DFT results

compound & symmetry & system & theory & result \\
\hline
In5PAs4 & Imm2 & +0.75% biaxial strain in the (100) plane & r²SCAN & d_max from P to its first coordination shell 2.589 angstrom; ε⊥ (normal to the (100) plane) -0.495 % \\
CoPSe & P2_1/c, monoclinic & at p = 12 GPa & HSE06 & d_max from P to its first coordination shell 2.270 angstrom; (V − V0)/V0 -6.985 % \\